[PET-OMat-S (machine-learned potential)] AlB₂P₂Sb (P3m1): volume of the unit cell (6 atoms) = 101.9 Å³
[MACE-MPA-0+D3(BJ) (machine-learned potential)] InGa₃O₆ (Cm): unit cell volume = 237.5 Å³, number of formula units Z = 2, volume per atom = 11.88 Å³
[PBEsol] W2Mo (Fmmm): unit cell volume (Z = 4) = 186.8 Å³
[r²SCAN] Ru3Rh (P63/mmc): volume of the unit cell (8 atoms) = 108.2 Å³